CrP2 (C2/m) by PBEsol+DMFT => electronic specific-heat coefficient γ 2.148 mJ/(mol K²)